Simulation summary

1. Heusler Co₂MnSb: PBEsol+DMFT at 600 K with a fixed double counting magnetic ions' share of the states at the poorer edge of the gap by DMFT, taken as 0 if there is no gap or a wide band sets it 0.00 %, mean lasting moment of the Mn atoms by DMFT 3.60 μB
2. V2AsSe (P-6m2), double counting: fixed, bands: r2scan, kelvin: 600: r2SCAN+DMFT at 600 K with a fixed double counting magnetic ions' share of the states at the poorer edge of the gap by DMFT, taken as 0 if there is no gap or a wide band sets it 0.00 %
3. Fe₂Pt₃ (Fdd2, orthorhombic): r2SCAN+DMFT at 600 K with a fixed double counting magnetic ions' share of the states at the poorer edge of the gap by DMFT, taken as 0 if there is no gap or a wide band sets it 0.00 %, mean lasting moment of the Fe atoms by DMFT 2.72 μB
4. MgFe₂Ni₃Sb₃ (I4̄m2, tetragonal): r2SCAN+DMFT at 600 K with a fixed double counting magnetic ions' share of the states at the poorer edge of the gap by DMFT, taken as 0 if there is no gap or a wide band sets it 0.00 %, mean lasting moment of the Fe atoms by DMFT 2.64 μB
5. Fe₉Co₂ (C2/m, monoclinic), u: 6.6, double counting: fixed, bands: pbesol, kelvin: 600: PBEsol+DMFT at 600 K with U = 6.6 eV and a fixed double counting magnetic ions' share of the states at the poorer edge of the gap by DMFT, taken as 0 if there is no gap or a wide band sets it 0.00 %
6. ScZr2NbFe8 (R3m), u: 6.2, double counting: fixed, bands: r2scan, kelvin: 600: r2SCAN+DMFT at 600 K with U = 6.2 eV and a fixed double counting magnetic ions' share of the states at the poorer edge of the gap by DMFT, taken as 0 if there is no gap or a wide band sets it 0.00 %
7. Sr2TiVN4 (P4mm), double counting: fixed, bands: r2scan, kelvin: 600: r2SCAN+DMFT at 600 K with a fixed double counting magnetic ions' share of the states at the poorer edge of the gap by DMFT, taken as 0 if there is no gap or a wide band sets it 0.00 %